First-principles data

According to r2SCAN, Ag3Au4Al2 [#12] has a ⟨ε_2^inter⟩ (800–2500 nm) of 50.